Simulation summary

| Formula | Symmetry | Case | Theory | Remark | Result |
|---|---|---|---|---|---|
| Ba3SrY2Sb2O12 | R3 | holes | HSE06+SOC | - | 900 K Seebeck coefficient when doped to 1e+18 carriers per cubic centimeter 836 μV K⁻¹; 900 K Seebeck coefficient when doped to 1e+19 carriers per cubic centimeter 638 μV K⁻¹; 900 K Seebeck coefficient when doped to 1e+20 carriers per cubic centimeter 440 μV K⁻¹; 900 K Seebeck coefficient when doped to 1e+21 carriers per cubic centimeter 242 μV K⁻¹ |
| ordered Ga₀.₂₅Al₀.₇₅Sb | P4̄3m | p-type conduction | HSE06+SOC | - | 900 K Seebeck coefficient when doped to 1e+18 carriers per cubic centimeter 564 μV K⁻¹; 900 K Seebeck coefficient when doped to 1e+19 carriers per cubic centimeter 385 μV K⁻¹; 900 K Seebeck coefficient when doped to 1e+20 carriers per cubic centimeter 201 μV K⁻¹; 900 K Seebeck coefficient when doped to 1e+21 carriers per cubic centimeter 81 μV K⁻¹ |
| Sm2O2Se | P-3m1 | holes | r2SCAN+SOC | - | 900 K Seebeck coefficient when doped to 1e+18 carriers per cubic centimeter 648 μV K⁻¹; 900 K Seebeck coefficient when doped to 1e+19 carriers per cubic centimeter 451 μV K⁻¹; 900 K Seebeck coefficient when doped to 1e+20 carriers per cubic centimeter 259 μV K⁻¹; 900 K Seebeck coefficient when doped to 1e+21 carriers per cubic centimeter 109 μV K⁻¹ |
| SrGaAlTe₄ | P4/nbm | p-type conduction | HSE06+SOC | - | 900 K Seebeck coefficient when doped to 1e+18 carriers per cubic centimeter 652 μV K⁻¹; 900 K Seebeck coefficient when doped to 1e+19 carriers per cubic centimeter 455 μV K⁻¹; 900 K Seebeck coefficient when doped to 1e+20 carriers per cubic centimeter 264 μV K⁻¹; 900 K Seebeck coefficient when doped to 1e+21 carriers per cubic centimeter 102 μV K⁻¹ |
| TmCuPb | P6₃mc | p-type conduction | r2SCAN+SOC | The undoped crystal's own electrons and holes change the coefficient by 10 μV/K or more up to 10²⁰ per cm³ at 300 K, up to 10²¹ at 600 K and up to 10²¹ at 900 K, and the second set's often at heavier doping and lower temperature too. Those values, of which some even have their sign reversed, hang on the overlap, and on giving electrons and holes the same relaxation time. r2SCAN can close a real gap. In the DFT code and without spin-orbit coupling, HSE06 gives these bands no gap | 900 K Seebeck coefficient when doped to 1e+18 carriers per cubic centimeter -33 μV K⁻¹; 900 K Seebeck coefficient when doped to 1e+19 carriers per cubic centimeter -33 μV K⁻¹; 900 K Seebeck coefficient when doped to 1e+20 carriers per cubic centimeter -32 μV K⁻¹; 900 K Seebeck coefficient when doped to 1e+21 carriers per cubic centimeter 4 μV K⁻¹ |
| ZnTi(SO4)3 | R3c | electrons | r2SCAN+SOC | The electrons are so heavy that they may hop rather than move in bands, which the calculation assumes | 900 K Seebeck coefficient when doped to 1e+18 carriers per cubic centimeter -809 μV K⁻¹; 900 K Seebeck coefficient when doped to 1e+19 carriers per cubic centimeter -611 μV K⁻¹; 900 K Seebeck coefficient when doped to 1e+20 carriers per cubic centimeter -412 μV K⁻¹; 900 K Seebeck coefficient when doped to 1e+21 carriers per cubic centimeter -212 μV K⁻¹ |
| β-MoGe2 | I4/mmm | holes | HSE06+SOC | - | 900 K Seebeck coefficient when doped to 1e+18 carriers per cubic centimeter -15 μV K⁻¹; 900 K Seebeck coefficient when doped to 1e+19 carriers per cubic centimeter -15 μV K⁻¹; 900 K Seebeck coefficient when doped to 1e+20 carriers per cubic centimeter -10 μV K⁻¹; 900 K Seebeck coefficient when doped to 1e+21 carriers per cubic centimeter 28 μV K⁻¹ |
| Sr2YTaO6 | I4/m | holes | HSE06+SOC | - | 900 K Seebeck coefficient when doped to 1e+18 carriers per cubic centimeter 908 μV K⁻¹; 900 K Seebeck coefficient when doped to 1e+19 carriers per cubic centimeter 709 μV K⁻¹; 900 K Seebeck coefficient when doped to 1e+20 carriers per cubic centimeter 511 μV K⁻¹; 900 K Seebeck coefficient when doped to 1e+21 carriers per cubic centimeter 313 μV K⁻¹ |
| K₃Na₂LiTeO₆ | Cc | electrons as charge carriers | HSE06+SOC | - | 900 K Seebeck coefficient when doped to 1e+18 carriers per cubic centimeter -535 μV K⁻¹; 900 K Seebeck coefficient when doped to 1e+19 carriers per cubic centimeter -339 μV K⁻¹; 900 K Seebeck coefficient when doped to 1e+20 carriers per cubic centimeter -157 μV K⁻¹ |
| Zr3Ni4Sb2As2 | I-42m | holes | r2SCAN+SOC | The undoped crystal's own electrons and holes change the coefficient by 10 μV/K or more up to 10¹⁸ per cm³ at 600 K and up to 10²⁰ at 900 K, and the second set's often at heavier doping and lower temperature too. Those values, of which some even have their sign reversed, hang on the gap, and on giving electrons and holes the same relaxation time. r2SCAN usually makes a gap too narrow. HSE06 gives these bands a gap of 0.75 eV | 900 K Seebeck coefficient when doped to 1e+18 carriers per cubic centimeter -145 μV K⁻¹; 900 K Seebeck coefficient when doped to 1e+19 carriers per cubic centimeter 148 μV K⁻¹; 900 K Seebeck coefficient when doped to 1e+20 carriers per cubic centimeter 345 μV K⁻¹; 900 K Seebeck coefficient when doped to 1e+21 carriers per cubic centimeter 167 μV K⁻¹ |
| Ba₃AlP₃ | Cmce | electrons as charge carriers | HSE06+SOC | - | 900 K Seebeck coefficient when doped to 1e+18 carriers per cubic centimeter -603 μV K⁻¹; 900 K Seebeck coefficient when doped to 1e+19 carriers per cubic centimeter -407 μV K⁻¹; 900 K Seebeck coefficient when doped to 1e+20 carriers per cubic centimeter -217 μV K⁻¹; 900 K Seebeck coefficient when doped to 1e+21 carriers per cubic centimeter -74 μV K⁻¹ |
| La3Mg2Sb3O14 | R-3m | holes | HSE06+SOC | - | 900 K Seebeck coefficient when doped to 1e+18 carriers per cubic centimeter 835 μV K⁻¹; 900 K Seebeck coefficient when doped to 1e+19 carriers per cubic centimeter 636 μV K⁻¹; 900 K Seebeck coefficient when doped to 1e+20 carriers per cubic centimeter 438 μV K⁻¹; 900 K Seebeck coefficient when doped to 1e+21 carriers per cubic centimeter 244 μV K⁻¹ |
| Cu₂ZnSnTeSe₃ | Cm | electrons as charge carriers | HSE06+SOC | - | 900 K Seebeck coefficient when doped to 1e+18 carriers per cubic centimeter -253 μV K⁻¹; 900 K Seebeck coefficient when doped to 1e+19 carriers per cubic centimeter -272 μV K⁻¹; 900 K Seebeck coefficient when doped to 1e+20 carriers per cubic centimeter -139 μV K⁻¹ |
| La₄Te₃S₄ | C2/m | electrons as charge carriers | HSE06+SOC | - | 900 K Seebeck coefficient when doped to 1e+18 carriers per cubic centimeter -721 μV K⁻¹; 900 K Seebeck coefficient when doped to 1e+19 carriers per cubic centimeter -523 μV K⁻¹; 900 K Seebeck coefficient when doped to 1e+20 carriers per cubic centimeter -324 μV K⁻¹; 900 K Seebeck coefficient when doped to 1e+21 carriers per cubic centimeter -124 μV K⁻¹ |
| GaS2 | P-1 | electrons | HSE06+SOC | - | 900 K Seebeck coefficient when doped to 1e+18 carriers per cubic centimeter -656 μV K⁻¹; 900 K Seebeck coefficient when doped to 1e+19 carriers per cubic centimeter -459 μV K⁻¹; 900 K Seebeck coefficient when doped to 1e+20 carriers per cubic centimeter -269 μV K⁻¹; 900 K Seebeck coefficient when doped to 1e+21 carriers per cubic centimeter -100 μV K⁻¹ |
| Sr₆YSc(BO₃)₆ | R3̄ | p-type conduction | HSE06+SOC | The holes are so heavy that they may hop rather than move in bands, which the calculation assumes | 900 K Seebeck coefficient when doped to 1e+18 carriers per cubic centimeter 842 μV K⁻¹; 900 K Seebeck coefficient when doped to 1e+19 carriers per cubic centimeter 643 μV K⁻¹; 900 K Seebeck coefficient when doped to 1e+20 carriers per cubic centimeter 445 μV K⁻¹; 900 K Seebeck coefficient when doped to 1e+21 carriers per cubic centimeter 245 μV K⁻¹ |
| Rb₂Zn₃S₄ | Ibam | p-type conduction | HSE06+SOC | - | 900 K Seebeck coefficient when doped to 1e+18 carriers per cubic centimeter 814 μV K⁻¹; 900 K Seebeck coefficient when doped to 1e+19 carriers per cubic centimeter 616 μV K⁻¹; 900 K Seebeck coefficient when doped to 1e+20 carriers per cubic centimeter 418 μV K⁻¹; 900 K Seebeck coefficient when doped to 1e+21 carriers per cubic centimeter 220 μV K⁻¹ |
| Ag₂HgSiSe₂S₂ | C2 | p-type conduction | r2SCAN+SOC | The undoped crystal's own electrons and holes change the coefficient by 10 μV/K or more up to 10¹⁸ per cm³ at 600 K and up to 10¹⁹ at 900 K, and the second set's often at heavier doping and lower temperature too. Those values, of which some even have their sign reversed, hang on the gap, and on giving electrons and holes the same relaxation time. r2SCAN usually makes a gap too narrow. HSE06 gives these bands a gap of 1.25 eV | 900 K Seebeck coefficient when doped to 1e+18 carriers per cubic centimeter -146 μV K⁻¹; 900 K Seebeck coefficient when doped to 1e+19 carriers per cubic centimeter 437 μV K⁻¹; 900 K Seebeck coefficient when doped to 1e+20 carriers per cubic centimeter 327 μV K⁻¹; 900 K Seebeck coefficient when doped to 1e+21 carriers per cubic centimeter 153 μV K⁻¹ |
| CuScS2 | P3m1 | electrons | HSE06+SOC | - | 900 K Seebeck coefficient when doped to 1e+18 carriers per cubic centimeter -752 μV K⁻¹; 900 K Seebeck coefficient when doped to 1e+19 carriers per cubic centimeter -554 μV K⁻¹; 900 K Seebeck coefficient when doped to 1e+20 carriers per cubic centimeter -358 μV K⁻¹; 900 K Seebeck coefficient when doped to 1e+21 carriers per cubic centimeter -179 μV K⁻¹ |
| CuSi₂P₃ | Cc | p-type conduction | r2SCAN+SOC | The undoped crystal's own electrons and holes change the coefficient by 10 μV/K or more up to 10¹⁸ per cm³ at 600 K and up to 10¹⁹ at 900 K, and the second set's often at heavier doping and lower temperature too. Those values, of which some even have their sign reversed, hang on the gap, and on giving electrons and holes the same relaxation time. r2SCAN usually makes a gap too narrow. HSE06 gives these bands a gap of 0.98 eV | 900 K Seebeck coefficient when doped to 1e+18 carriers per cubic centimeter -59 μV K⁻¹; 900 K Seebeck coefficient when doped to 1e+19 carriers per cubic centimeter 193 μV K⁻¹; 900 K Seebeck coefficient when doped to 1e+20 carriers per cubic centimeter 270 μV K⁻¹; 900 K Seebeck coefficient when doped to 1e+21 carriers per cubic centimeter 98 μV K⁻¹ |
| hemimorphite (Zn₄Si₂O₇(OH)₂·H₂O) | - | p-type conduction | HSE06+SOC | - | 900 K Seebeck coefficient when doped to 1e+18 carriers per cubic centimeter 842 μV K⁻¹; 900 K Seebeck coefficient when doped to 1e+19 carriers per cubic centimeter 644 μV K⁻¹; 900 K Seebeck coefficient when doped to 1e+20 carriers per cubic centimeter 445 μV K⁻¹; 900 K Seebeck coefficient when doped to 1e+21 carriers per cubic centimeter 246 μV K⁻¹ |
| BiSbTe | Pnma | p-type conduction | HSE06+SOC | - | 900 K Seebeck coefficient when doped to 1e+18 carriers per cubic centimeter -36 μV K⁻¹; 900 K Seebeck coefficient when doped to 1e+19 carriers per cubic centimeter -32 μV K⁻¹; 900 K Seebeck coefficient when doped to 1e+20 carriers per cubic centimeter 10 μV K⁻¹; 900 K Seebeck coefficient when doped to 1e+21 carriers per cubic centimeter 59 μV K⁻¹ |
| CaSn₅Se₆ | C2/m | electrons as charge carriers | HSE06+SOC | - | 900 K Seebeck coefficient when doped to 1e+18 carriers per cubic centimeter -46 μV K⁻¹; 900 K Seebeck coefficient when doped to 1e+19 carriers per cubic centimeter -284 μV K⁻¹; 900 K Seebeck coefficient when doped to 1e+20 carriers per cubic centimeter -197 μV K⁻¹; 900 K Seebeck coefficient when doped to 1e+21 carriers per cubic centimeter -69 μV K⁻¹ |
| BiGa₂O₂(AsO₄) | C2/c | p-type conduction | r2SCAN+SOC | - | 900 K Seebeck coefficient when doped to 1e+18 carriers per cubic centimeter 808 μV K⁻¹; 900 K Seebeck coefficient when doped to 1e+19 carriers per cubic centimeter 609 μV K⁻¹; 900 K Seebeck coefficient when doped to 1e+20 carriers per cubic centimeter 411 μV K⁻¹; 900 K Seebeck coefficient when doped to 1e+21 carriers per cubic centimeter 213 μV K⁻¹ |